r2SCAN+rVV10 shifted to the HSE06 gap predicts that C7H12O2 in P21 has a refractive index at long wavelengths of 1.57, an electronic permittivity of 2.45, a refractive index at 589 nm of 1.58, a birefringence at long wavelengths of 0.090, a birefringence at 589 nm of 0.095 and a Abbe number of 69.